DFT results

## NaH2F2(BF4) (space group C2)
the Bethe-Salpeter equation for an X-ray absorption spectrum (on r2SCAN's bands) results
cross-section at the first peak of the B K edge by the Bethe-Salpeter equation: 16.528 Mb